Simulation summary

crystal & symmetry & theory & result \\
\hline
K2HCl & P4/mmm & DFT-LDA & transverse speed of sound in a polycrystal 2.529 km/s; elastic Debye temperature 283.2 K \\
Na7LiSe4 & P-43m & PET-OMat-S (machine-learned potential) & transverse speed of sound in a polycrystal 2.259 km/s; elastic Debye temperature 253.4 K \\
GaAlAs2 & P-4m2 & DFT (PBEsol) & transverse speed of sound in a polycrystal 3.033 km/s; elastic Debye temperature 353.7 K \\
MgZnSSe & Pmm2 & DFT (PBEsol) & transverse speed of sound in a polycrystal 2.415 km/s; elastic Debye temperature 286.5 K \\
Cd2SeS & Cm & PET-OMAD-S (machine-learned potential) & transverse speed of sound in a polycrystal 1.712 km/s; elastic Debye temperature 193.0 K \\
Mg6BiSb3 & Cm & PET-OMAD-S (machine-learned potential) & transverse speed of sound in a polycrystal 1.984 km/s; elastic Debye temperature 222.8 K \\
monoclinic LaYNb$_{2}$O$_{8}$ & C2 & DFT (PBEsol) & transverse speed of sound in a polycrystal 3.235 km/s; elastic Debye temperature 460.5 K; hole mass (harmonic mean over directions) 1.759 m_e \\
SrCaCd4P4 & C2/m & PET-OMAD-S (machine-learned potential) & transverse speed of sound in a polycrystal 2.573 km/s; elastic Debye temperature 301.5 K \\
cubic CaMgGe & F$\bar{4}$3m & PET-OMAD-S (machine-learned potential) & transverse speed of sound in a polycrystal 2.979 km/s; elastic Debye temperature 335.8 K \\
SnSi3 & P-4m2 & PET-OMAD-S (machine-learned potential) & transverse speed of sound in a polycrystal 3.119 km/s; elastic Debye temperature 363.1 K \\
LiAgIn2Te4 & I-4 & DFT (PBEsol) & transverse speed of sound in a polycrystal 1.496 km/s; elastic Debye temperature 156.4 K; hole mass (harmonic mean over directions) 0.242 m_e \\
monoclinic BaMg$_{2}$BiAs & C2/m & PET-OMAD-S (machine-learned potential) & transverse speed of sound in a polycrystal 2.253 km/s; elastic Debye temperature 239.4 K \\